Ta6GeSi (space group Pm-3, cubic) | SevenNet-0 (machine-learned potential) | unit-cell volume (8 atoms): 136.7 Å³
KTlCu2Br2Cl2 (space group C2, monoclinic) | r2SCAN meta-GGA | cell volume: 463.8 Å³ | number of atoms in the cell: 16
PdAg5Sn2 (space group Pmm2, orthorhombic) | MACE-MPA-0 (machine-learned potential) | unit cell volume (8 atoms): 151.1 Å³
GeTeSe4 (space group P2_1/m, monoclinic) | r²SCAN+rVV10 | volume of the unit cell: 1960 Å³ | number of formula units Z: 12
LiAg3TiSe3S (space group R3m, rhombohedral) | SevenNet-0+D3(BJ) (machine-learned potential) | volume of the unit cell (hexagonal axes): 641.0 Å³ | number of atoms in the cell: 27
Rb2U2PuTe6 (space group C2/m, monoclinic) | r²SCAN+rVV10 | unit cell volume: 906.6 Å³ | number of atoms in the cell: 22
Ta2VC (space group P6_3/mmc, hexagonal) | HSE06 hybrid DFT | volume of the unit cell (8 atoms): 112.2 Å³ | volume per atom: 14.03 Å³
LiTiRuP (space group F-43m) | r2SCAN meta-GGA | unit cell volume: 202.2 Å³ | number of formula units Z: 4
Li2CuPb (space group F-43m, cubic) | r2SCAN meta-GGA | volume of the unit cell (16 atoms): 261.1 Å³
TiO2 (space group Pnma, orthorhombic) | Buckingham (force field) | conventional cell volume (12 atoms): 205.3 Å³
WMoSSe3 (space group P3m1, trigonal) | PBE+D3(BJ) | unit cell volume: 114.9 Å³ | number of formula units Z: 1
Ba3As2S8 (space group P-3m1, trigonal) | HSE06 hybrid DFT | cell volume: 351.6 Å³ | number of atoms in the cell: 13 | volume per atom: 27.05 Å³
Ag2Sr3O4Br2 (space group I4/mmm) | rev-vdW-DF2 | cell volume (Z = 2): 405.9 Å³
LiPdAl2 (space group Fm-3m, cubic) | DFT (PBE) | cell volume V (16 atoms): 230.4 Å³
Ti2O3(OH)2·2H2O (space group Fmm2) | r²SCAN+rVV10 | cell volume V: 530.4 Å³ | number of atoms in the cell: 60
In3W4Se11 (space group P-3, trigonal) | vdW-DF3-opt2 | unit cell volume: 854.3 Å³ | number of atoms in the cell: 36
Hf4TiC5 (space group R-3m, rhombohedral) | r2SCAN meta-GGA | volume of the unit cell (hexagonal axes): 361.2 Å³ | number of formula units Z: 3
ZrTiV2Co4Si4 (space group Pm, monoclinic) | MACE-MPA-0 (machine-learned potential) | conventional cell volume: 157.0 Å³ | number of formula units Z: 1
CrNi3S4 (space group P-43m, cubic) | r²SCAN+rVV10 | volume of the conventional unit cell: 135.8 Å³ | number of formula units Z: 1
Mo3N (space group P-6m2, hexagonal) | rMS-RPBEl | volume of the unit cell (Z = 1): 52.12 Å³ | volume per atom: 13.03 Å³
chalcopyrite AgGaTe2 | r²SCAN+rVV10 | unit-cell volume: 482.2 Å³ | number of atoms in the cell: 16
MgZnO2 (space group Pna21) | HSE06 hybrid DFT | unit-cell volume: 189.9 Å³ | number of formula units Z: 4
La2SiO5 (space group I4_1/amd, tetragonal) | DFT (PBEsol) | conventional cell volume: 539.3 Å³ | number of atoms in the cell: 32
fcc Ru | DFT (PBE) | conventional cell volume (4 atoms): 55.18 Å³
V2Au3P3 (space group R-3m, rhombohedral) | r²SCAN+rVV10 | conventional cell volume (hexagonal axes): 744.5 Å³ | number of atoms in the cell: 48
Co2IrPd (space group P2_1/m, monoclinic) | PET-OMat-S (machine-learned potential) | volume of the unit cell: 105.2 Å³ | number of atoms in the cell: 8
V2CoNiSi2 (space group R3m, rhombohedral) | PET-OMat-S (machine-learned potential) | unit cell volume (hexagonal axes, Z = 3): 241.1 Å³
Ba3Sc2GeV2AsO5 (space group I4mm, tetragonal) | r2SCAN meta-GGA | cell volume: 506.8 Å³ | number of atoms in the cell: 28
Au2CdSiS4 (space group Pmn2_1, orthorhombic) | vdW-DF2 | cell volume V (16 atoms): 404.5 Å³ | volume per atom: 25.28 Å³
PtZn2Ga (space group P6_3/mmc, hexagonal) | BLYP | cell volume V: 139.1 Å³ | number of atoms in the cell: 8
hexagonal Ni2In (space group P63/mmc) | DFT (PBEsol) | volume of the unit cell (Z = 2): 80.50 Å³ | volume per atom: 13.42 Å³
ZrWAlC (space group P-3m1) | BEEF-vdW | volume of the unit cell (Z = 2): 121.9 Å³